Simulation summary

With DFT-HSE06, we obtain for LiBeP [P4/nmm] a calculated band gap of 1.76 eV.